DFT results

- SrZnSbF(100) surface [P4/nmm, tetragonal], SrZnSbF-terminated, with SrZnSbF beneath: r2SCAN surface energy γ 0.60 J/m2
- TiCrAl6(112) surface [P4/mmm, tetragonal], TiCrAl6-terminated, with TiCrAl6 beneath: r2SCAN surface energy γ 1.44 J/m2